r²SCAN+rVV10 run on Ca2BN2(N3) in C2/m finished: cell volume V (Z = 2) = 240.6 Å³
SevenNet-0+D3(BJ) (machine-learned potential) run on LiIn4F5 in I4/m finished: unit cell volume (Z = 2) = 328.0 Å³
rev-vdW-DF2 run on GaPN2 in P-62m finished: volume of the conventional unit cell (Z = 3) = 145.0 Å³, volume per atom = 12.09 Å³
r²SCAN+rVV10 run on PbPdCl4 in I-4m2 finished: unit cell volume (Z = 2) = 330.4 Å³